First-principles data

Within r²SCAN+rVV10, monoclinic potassium copper ruthenium oxide (KCuRu2O6) (space group C2/m, No. 12) is found to have a unit-cell volume of 287.8 Å³ and a number of formula units Z of 2.
monoclinic Bi2Sr2O3Se2 (space group C2, No. 5) was studied in r²SCAN, where its unit-cell volume (18 atoms) equals 402.7 Å³.
Within r²SCAN, orthorhombic silver hafnium titanium oxide (Ag2HfTiO5) (space group Cmcm, No. 63) is found to have a unit-cell volume of 1095 Å³ and a number of formula units Z of 8.
monoclinic potassium manganese oxide (KMn3O6) (space group Cm, No. 8) was studied in r²SCAN+U, where its unit-cell volume equals 281.8 Å³ and its number of atoms in the cell equals 20.